{"compound": "Cs2KVOF5", "space_group": "#107", "method": "r²SCAN+U", "volume of the conventional unit cell (20 atoms) [Å³]": 365.8}
{"compound": "AgHg2BS4", "space_group": "#31", "method": "r²SCAN+rVV10", "volume of the conventional unit cell [Å³]": 327.5, "number of atoms in the cell": 16, "volume per atom [Å³]": 20.47}
{"compound": "Li3SrScTe4", "space_group": "#215", "method": "DFT-LDA", "volume of the conventional unit cell (9 atoms) [Å³]": 288.4, "volume per atom [Å³]": 32.05}
{"compound": "Cs4AsI", "space_group": "#141", "method": "r²SCAN+rVV10", "volume of the conventional unit cell [Å³]": 1332, "number of atoms in the cell": 24}
{"compound": "Au5Ag", "space_group": "#65", "method": "r²SCAN", "volume of the conventional unit cell [Å³]": 209.8, "number of atoms in the cell": 12}
{"compound": "FeAl2O4 (iron aluminate)", "space_group": "#227", "method": "PBE+D3", "remark": "D3 may have made this false", "volume of the conventional unit cell [Å³]": 542.1, "number of atoms in the cell": 56}
{"compound": "Cd3In", "space_group": "#221", "method": "MACE-MPA-0 (machine-learned potential)", "volume of the conventional unit cell (4 atoms) [Å³]": 96.53}
{"compound": "Mn2C", "space_group": "#140", "method": "r²SCAN", "volume of the conventional unit cell (Z = 4) [Å³]": 113.7}
{"compound": "RuMo3", "space_group": "#11", "method": "GGA-PBEsol", "volume of the conventional unit cell [Å³]": 120.2, "number of atoms in the cell": 8}
{"compound": "Li12As2BiP", "space_group": "#44", "method": "r²SCAN", "volume of the conventional unit cell [Å³]": 534.2, "number of formula units Z": 2}
{"compound": "Y4N3", "space_group": "#139", "method": "r²SCAN", "volume of the conventional unit cell [Å³]": 237.7, "number of atoms in the cell": 14, "volume per atom [Å³]": 16.98}
{"compound": "LiAgFeF6", "space_group": "#7", "method": "r²SCAN", "volume of the conventional unit cell [Å³]": 219.1, "number of atoms in the cell": 18}
{"compound": "Sc2Zn2CP2", "space_group": "#187", "method": "GGA-PBE", "volume of the conventional unit cell (Z = 1) [Å³]": 119.6}
{"compound": "KI5O13", "space_group": "#1", "method": "r²SCAN+rVV10", "volume of the conventional unit cell (19 atoms) [Å³]": 302.1}
{"compound": "Mg7B", "space_group": "#166", "method": "r²SCAN", "volume of the conventional unit cell (hexagonal axes) [Å³]": 960.5, "number of atoms in the cell": 48}
{"compound": "MgCu2-type ScNi2", "method": "PET-OMAD-S (machine-learned potential)", "volume of the conventional unit cell (Z = 8) [Å³]": 316.1}
{"compound": "Y3O", "space_group": "P6322", "method": "r²SCAN+rVV10", "volume of the conventional unit cell [Å³]": 185.0, "number of formula units Z": 2, "volume per atom [Å³]": 23.12}
{"compound": "ordered Si0.5Sn0.5", "space_group": "#119", "method": "r²SCAN", "volume of the conventional unit cell [Å³]": 86.29, "number of atoms in the cell": 4}
{"compound": "Lu2Mo2Ni15", "space_group": "R-3m", "method": "r²SCAN", "volume of the conventional unit cell (hexagonal axes, 57 atoms) [Å³]": 711.4}
{"compound": "MoPt3Al2", "space_group": "P4/mmm", "method": "BEEF-vdW", "volume of the conventional unit cell [Å³]": 90.06, "number of formula units Z": 1}
{"compound": "Pd2GeSi", "space_group": "#11", "method": "GGA-PBE", "volume of the conventional unit cell [Å³]": 127.1, "number of formula units Z": 2, "volume per atom [Å³]": 15.89}
{"compound": "HfWMo2N4", "space_group": "P2/m", "method": "GGA-PBE", "volume of the conventional unit cell [Å³]": 84.37, "number of formula units Z": 1}
{"compound": "K2Sn2S5", "space_group": "#15", "method": "revPBE", "volume of the conventional unit cell [Å³]": 1061, "number of atoms in the cell": 36}
{"compound": "CsBiSTe", "space_group": "#160", "method": "PBEsol0+SOC", "volume of the conventional unit cell (hexagonal axes) [Å³]": 410.6, "number of atoms in the cell": 12}